At the r²SCAN level, AlCa4Cu3 (space group Pmm2) shows a unit cell volume (8 atoms) of 199.0 Å³ and a volume per atom of 24.87 Å³.

At the r2SCAN0 level, cubic O3Sc2 (space group Ia-3) shows a unit cell volume of 940.8 Å³ and a number of atoms in the cell of 80.

At the PBEsol level, MoO3Y (space group Pnma) (remark: not the ground state; doubtful) shows a unit cell volume (20 atoms) of 230.4 Å³.

At the rSCAN level, CaMg3 (space group Fm-3m) shows a unit cell volume (16 atoms) of 417.2 Å³.

At the r²SCAN level, AgZr4 (space group I4/mmm) shows a unit cell volume of 219.4 Å³, a number of formula units Z of 2 and a volume per atom of 21.94 Å³.

According to MS1, Al4As3Sb (space group Pmm2) has a unit cell volume of 198.0 Å³ and a number of atoms in the cell of 8.

According to PBEsol, AgScSe2 (space group I-42d) has a unit cell volume of 425.6 Å³ and a number of atoms in the cell of 16.

At the PBE+D3 level, AsGaIn5Sb5 (space group Cm) shows a unit cell volume of 807.8 Å³, a number of formula units Z of 2 and a volume per atom of 33.66 Å³.

At the r²SCAN level, FePt2 (space group Cmcm) shows a unit cell volume of 174.2 Å³ and a number of formula units Z of 4.

At the PBEsol level, CsCl-type RuSi shows a unit cell volume of 24.65 Å³, a number of formula units Z of 1 and a volume per atom of 12.32 Å³.

At the SevenNet-l3i5 (machine-learned potential) level, GeMg2O6Ti (space group C2/m) shows a unit cell volume of 194.8 Å³, a number of atoms in the cell of 20 and a volume per atom of 9.739 Å³.

According to r2SCAN+rVV10, S11Sn3W4 (space group P3) has a unit cell volume (Z = 1) of 406.1 Å³.

At the PBEsol level, As3Fe2Ti2Zr2 (space group Amm2) shows a unit cell volume (Z = 2) of 269.7 Å³.

At the r²SCAN level, Fe2NiPd3Pt2 (space group Pmm2) shows a unit cell volume (Z = 1) of 111.5 Å³.

At the r2SCAN+rVV10 level, α-AgS2Sb (space group C2/c) shows a unit cell volume of 743.4 Å³ and a number of atoms in the cell of 32.

According to PBE, Zr2Co3Ga (space group P63/mmc) has a unit cell volume of 172.8 Å³, a number of formula units Z of 2 and a volume per atom of 14.40 Å³.

According to PBE, CoFe5Pd3Rh (space group P4mm) has a unit cell volume (Z = 1) of 133.2 Å³.

At the MACE-MPA-0 (machine-learned potential) level, Ge3Si3C8 (space group R3m) shows a unit cell volume (hexagonal axes) of 449.6 Å³, a number of formula units Z of 3 and a volume per atom of 10.70 Å³.

According to r2SCANh, CoGa2O4 (space group Fd-3m) has a unit cell volume (56 atoms) of 575.7 Å³.

At the r²SCAN level, AgI (space group Fm-3m) shows a unit cell volume of 229.6 Å³ and a number of formula units Z of 4.

According to r2SCAN+rVV10, IrSe2TeY4 (space group P2/m) has a unit cell volume (Z = 1) of 204.7 Å³.

According to PBEsol, AgAu2In2Pt (space group R3m) has a unit cell volume (hexagonal axes, 18 atoms) of 373.4 Å³ and a volume per atom of 20.75 Å³.

At the PET-OMat-S+D3(BJ) (machine-learned potential) level, AgBiSeTe (space group R3m) shows a unit cell volume (hexagonal axes) of 312.9 Å³ and a number of formula units Z of 3.

At the MACE-MPA-0 (machine-learned potential) level, BaIr (space group R-3m) shows a unit cell volume (hexagonal axes, 12 atoms) of 451.8 Å³.